NaLi3Cl2I2 (#5) | PET-MAD-S 1.6 (machine-learned potential) | unit-cell volume 446.8 Å³ | number of formula units Z 2
alpha-TeO2 (P41212) | SCAN | unit-cell volume 178.2 Å³ | number of atoms in the cell 12 | volume per atom 14.85 Å³